Calculated properties

PBEsol+DMFT predicts that a lead atom occupying a gallium lattice site (PbGa) in L21 FeCo2Ga (1 in 8) has a largest persistent d-electron local moment in the paramagnet of 2.594 μ_B and a maximum short-time (τ = 0) d-shell moment of 2.792 μ_B.
PBEsol+DMFT predicts that Hf2VIn (space group P4/mmm, #123) has a largest persistent d-electron local moment in the paramagnet of 0.906 μ_B, a maximum short-time (τ = 0) d-shell moment of 2.022 μ_B and a quasiparticle mass enhancement factor m*/m_b of 1.599.